Hole transport in SrIr2P2 (P3221, No. 154) was studied in r2SCAN + spin-orbit coupling (remark: The undoped crystal's own electrons and holes change the coefficient by 10 μV/K or more up to 10¹⁸ per cm³ at 300 K, up to 10²⁰ at 600 K and up to 10²⁰ at 900 K, and the second set's often at heavier doping and lower temperature too. Those values, of which some even have their sign reversed, hang on the gap, and on giving electrons and holes the same relaxation time. r2SCAN usually makes a gap too narrow. HSE06 gives these bands a gap of 0.51 eV), where its maximum power factor divided by relaxation time at 300 K equals 15 ×10¹⁰ W/(m K² s), its maximum power factor divided by relaxation time at 600 K equals 27 ×10¹⁰ W/(m K² s) and its maximum power factor divided by relaxation time at 900 K equals 32 ×10¹⁰ W/(m K² s).

Within HSE06 + spin-orbit coupling, hole transport in Cd2Sn2Sb3As (C2, No. 5) is found to have a maximum PF/τ at 300 K with a Seebeck coefficient of at least 100 μV/K in magnitude of 3.8 ×10¹⁰ W/(m K² s), a maximum PF/τ at 600 K with a Seebeck coefficient of at least 100 μV/K in magnitude of 13 ×10¹⁰ W/(m K² s) and a maximum PF/τ at 900 K with a Seebeck coefficient of at least 100 μV/K in magnitude of 28 ×10¹⁰ W/(m K² s).

Within r2SCAN + spin-orbit coupling, n-type carriers in Sr2Sc2(B2O5)(BO3)2 (P-1, No. 2) (remark: The electrons are so heavy that they may hop rather than move in bands, which the calculation assumes) is found to have a maximum power factor divided by relaxation time at 300 K of 4.4 ×10¹⁰ W/(m K² s), a maximum power factor divided by relaxation time at 600 K of 4.0 ×10¹⁰ W/(m K² s) and a maximum power factor divided by relaxation time at 900 K of 5.0 ×10¹⁰ W/(m K² s).

Within HSE06 + spin-orbit coupling, hole transport in AuSb2S2 (P21/m, No. 11) is found to have a maximum power factor divided by relaxation time at 300 K of 0.072 ×10¹⁰ W/(m K² s), a maximum power factor divided by relaxation time at 600 K of 0.31 ×10¹⁰ W/(m K² s) and a maximum power factor divided by relaxation time at 900 K of 0.83 ×10¹⁰ W/(m K² s).

Within r2SCAN + spin-orbit coupling, hole transport in BaBi2O4 (R-3m, No. 166) is found to have a maximum power factor divided by relaxation time at 300 K of 19 ×10¹⁰ W/(m K² s), a maximum power factor divided by relaxation time at 600 K of 36 ×10¹⁰ W/(m K² s) and a maximum power factor divided by relaxation time at 900 K of 48 ×10¹⁰ W/(m K² s).

Hole transport in CuScTe2 (C2/m, No. 12) was studied in HSE06 + spin-orbit coupling, where its maximum power factor divided by relaxation time at 300 K equals 4.3 ×10¹⁰ W/(m K² s), its maximum power factor divided by relaxation time at 600 K equals 13 ×10¹⁰ W/(m K² s) and its maximum power factor divided by relaxation time at 900 K equals 24 ×10¹⁰ W/(m K² s).

Within HSE06 + spin-orbit coupling, holes in AgIn2AsS2 (I-4m2) is found to have a maximum power factor divided by relaxation time at 300 K of 9.3 ×10¹⁰ W/(m K² s), a maximum power factor divided by relaxation time at 600 K of 28 ×10¹⁰ W/(m K² s) and a maximum power factor divided by relaxation time at 900 K of 48 ×10¹⁰ W/(m K² s).

Within r2SCAN + spin-orbit coupling, electrons in LiPF6 (R-3) is found to have a maximum power factor divided by relaxation time at 300 K of 3.6 ×10¹⁰ W/(m K² s), a maximum power factor divided by relaxation time at 600 K of 10 ×10¹⁰ W/(m K² s) and a maximum power factor divided by relaxation time at 900 K of 18 ×10¹⁰ W/(m K² s).

Hole transport in Sr5Te4S (I4/mmm, No. 139) was studied in HSE06 + spin-orbit coupling, where its maximum power factor divided by relaxation time at 300 K equals 2.9 ×10¹⁰ W/(m K² s), its maximum power factor divided by relaxation time at 600 K equals 8.6 ×10¹⁰ W/(m K² s) and its maximum power factor divided by relaxation time at 900 K equals 16 ×10¹⁰ W/(m K² s).

Within HSE06 + spin-orbit coupling, n-type carriers in Cu2GeO3 (Cc, No. 9) is found to have a maximum power factor divided by relaxation time at 300 K of 3.2 ×10¹⁰ W/(m K² s), a maximum power factor divided by relaxation time at 600 K of 8.8 ×10¹⁰ W/(m K² s) and a maximum power factor divided by relaxation time at 900 K of 16 ×10¹⁰ W/(m K² s).

Within HSE06 + spin-orbit coupling, n-type carriers in Ba3(BO3)2 (R-3c, No. 167) is found to have a maximum PF/τ at 300 K with a Seebeck coefficient of at least 100 μV/K in magnitude of 2.9 ×10¹⁰ W/(m K² s).

Within HSE06 + spin-orbit coupling, hole transport in Sc2TeSe2 (Immm, No. 71) is found to have a maximum PF/τ at 300 K with a Seebeck coefficient of at least 100 μV/K in magnitude of 2.3 ×10¹⁰ W/(m K² s) and a maximum PF/τ at 600 K with a Seebeck coefficient of at least 100 μV/K in magnitude of 16 ×10¹⁰ W/(m K² s).